At the DFT-r2SCAN level, IrNd3O7 in P2_1/c shows a M_tot (excl. 4f) of 0.00 μB per formula unit.